First-principles data

Dy1 Gd1 Pt1 [Pnma, No. 62] was studied in PBE+U, where its unit-cell volume equals 308.8 Å³, its number of formula units Z equals 4 and its volume per atom equals 25.73 Å³.

Ca3 Ga3 N5 [P-1, No. 2] was studied in r2SCAN, where its unit-cell volume (Z = 2) equals 303.6 Å³ and its volume per atom equals 13.80 Å³.